At the DFT-r2SCAN level, tetragonal ZrZn$_2$Ge in P4/mmm, No. 123 shows a volume of the conventional unit cell (Z = 1) of 65.61 Å³ and a volume per atom of 16.40 Å³. According to GFN1-xTB (tight binding), trigonal Sn$_5$SiGe$_6$ in P3m1, No. 156 has a volume of the conventional unit cell of 330.6 Å³, a number of atoms in the cell of 12 and a volume per atom of 27.55 Å³. At the DFT-r2SCAN level, trigonal Fe$_2$Si$_3$ in P$\bar{3}$m1, No. 164 shows a volume of the conventional unit cell of 58.15 Å³, a number of formula units Z of 1 and a volume per atom of 11.63 Å³. At the DFT-PBEsol level, monoclinic Li$_2$SO$_4$ shows a volume of the conventional unit cell of 331.7 Å³ and a number of atoms in the cell of 28. At the r2SCAN+rVV10 level, hexagonal Pt$_2$BiSb in P$\bar{6}$m2, No. 187 shows a volume of the conventional unit cell of 86.80 Å³ and a number of atoms in the cell of 4. At the DFT-r2SCAN level, orthorhombic TaFeP in Pnma, No. 62 shows a volume of the conventional unit cell (12 atoms) of 148.9 Å³ and a volume per atom of 12.41 Å³. According to DFT-HSE06, tetragonal MgCdPbHgSe$_4$ in I$\bar{4}$, No. 82 has a volume of the conventional unit cell of 494.6 Å³ and a number of atoms in the cell of 16. At the DFT-r2SCAN level, orthorhombic NaAcO$_2$ in Pnma, No. 62 shows a volume of the conventional unit cell (16 atoms) of 282.4 Å³. According to DFT-r2SCAN, cubic KBaYWO$_6$ in F$\bar{4}$3m, No. 216 has a volume of the conventional unit cell of 581.6 Å³ and a number of atoms in the cell of 40. According to DFT-r2SCAN, monoclinic ordered GaP$_{0.5}$Sb$_{0.5}$ in C2/m, No. 12 has a volume of the conventional unit cell of 160.7 Å³ and a number of atoms in the cell of 8. According to DFT-PBEsol, LiAuP2 in Cc has a volume of the conventional unit cell of 273.6 Å³, a number of formula units Z of 4 and a volume per atom of 17.10 Å³. At the DFT-r2SCAN level, triclinic LaCuSeS in P1, No. 1 shows a volume of the conventional unit cell (16 atoms) of 350.7 Å³. According to SevenNet-0 (machine-learned potential), orthorhombic YbPtGe in Pnma, No. 62 has a volume of the conventional unit cell (Z = 4) of 234.8 Å³ and a volume per atom of 19.57 Å³. According to DFT-HSE06, Rb3NaNb4(PO4)8 in P1 has a volume of the conventional unit cell of 788.2 Å³ and a number of formula units Z of 1. At the DFT-r2SCAN level, RhAsS in P213 shows a volume of the conventional unit cell of 196.0 Å³ and a number of formula units Z of 4. According to DFT-r2SCAN, tetragonal MgNb in P4/nmm, No. 129 has a volume of the conventional unit cell of 241.3 Å³, a number of formula units Z of 6 and a volume per atom of 20.11 Å³. According to r2SCAN+D3(BJ), orthorhombic HgBrI in Cmc2$_1$, No. 36 has a volume of the conventional unit cell of 438.5 Å³, a number of atoms in the cell of 12 and a volume per atom of 36.54 Å³. According to AM05+U, trigonal Sn$_4$Zn$_2$S$_3$Se$_3$ in P3m1, No. 156 has a volume of the conventional unit cell (12 atoms) of 364.5 Å³. At the vdW-DF2 level, Sr2Mn2OS2F2 in I4/mmm shows a volume of the conventional unit cell of 323.2 Å³, a number of atoms in the cell of 18 and a volume per atom of 17.95 Å³. At the BEEF-vdW level, trigonal Mn$_2$Ga$_2$Se$_5$ in P$\bar{3}$m1, No. 164 (remark: not the ground state) shows a volume of the conventional unit cell (9 atoms) of 224.3 Å³. According to DFT-PBE, rhombohedral LiAg$_4$Sb$_2$ in R$\bar{3}$m, No. 166 has a volume of the conventional unit cell (hexagonal axes) of 437.3 Å³ and a number of formula units Z of 3. At the PET-OMat-S (machine-learned potential) level, monoclinic Cr$_3$SnO$_8$ in P2, No. 3 shows a volume of the conventional unit cell of 126.8 Å³, a number of formula units Z of 1 and a volume per atom of 10.56 Å³. At the r2SCAN+U+rVV10 level, rhombohedral CsMnCl$_3$ in R$\bar{3}$m, No. 166 shows a volume of the conventional unit cell (hexagonal axes, 45 atoms) of 1237 Å³. According to DFT-PBE, rhombohedral K$_4$ZnBi$_2$ in R$\bar{3}$m, No. 166 has a volume of the conventional unit cell (hexagonal axes) of 971.2 Å³ and a number of atoms in the cell of 21.